{"compound": "Si3GeSn2", "space_group": "P3m1, no. 156", "method": "AM05", "unit cell volume (12 atoms) [Å³]": 300.5}
{"compound": "PbCl2-type BaF2", "method": "r²SCAN", "unit cell volume [Å³]": 214.6, "number of atoms in the cell": 12}
{"compound": "ScAl4InN6 (scandium aluminum indium nitride)", "space_group": "C2/m, no. 12", "method": "GGA-PBEsol", "unit cell volume [Å³]": 230.3, "number of formula units Z": 2}
{"compound": "RhPt3", "space_group": "Pm-3m", "method": "GGA-PBEsol", "unit cell volume (4 atoms) [Å³]": 58.59}